With r²SCAN, we obtain for Tb4HfAl15 [R-3m] (remark: 4f levels left out) an E above hull of 38 meV per atom, a density of states at the Fermi level of 0.26 per eV per atom, a Sommerfeld constant without mass enhancement of 12.4 mJ/(mol K²), a density ρ of 5.42 g/cc and an E_form (SOC) of -0.437 eV per atom.
With r²SCAN, we obtain for TaNi8 [I4/mmm] an E above hull of 24 meV per atom, a cohesive energy per atom of 5.15 eV per atom, a density of states at the Fermi level of 1.07 per eV per atom, a Sommerfeld constant without mass enhancement of 22.77 mJ/(mol K²), a density ρ of 10.76 g/cc and an E_form (SOC) of -0.130 eV per atom.
With r²SCAN, we obtain for CuPt-ordered Ga2AsP [R3m, no. 160] a heat capacity at constant volume (50 K) of 22.0 J/(mol K), a heat capacity at constant volume (100 K) of 50.8 J/(mol K), a heat capacity at constant volume (200 K) of 80.0 J/(mol K), a heat capacity at constant volume (298 K) of 90.0 J/(mol K), a heat capacity at constant volume (600 K) of 97.2 J/(mol K) and a heat capacity at constant volume (1000 K) of 98.8 J/(mol K).
Calculations on Sr6Zn2Al [Immm, no. 71] with r²SCAN yield an E above hull of 34 meV per atom, a cohesive energy per atom of 2.04 eV per atom, a density of states at the Fermi level of 0.66 per eV per atom, a Sommerfeld constant without mass enhancement of 13.95 mJ/(mol K²) and a density ρ of 3.30 g/cc.